Calculated properties

According to r2SCAN, Ca3Zn (Pnma) has a conventional cell volume (16 atoms) of 550.5 Å³.

At the optPBE-vdW level, Pt2S2Te4Zr (P3m1) shows a cell volume V (9 atoms) of 229.3 Å³ and a volume per atom of 25.48 Å³.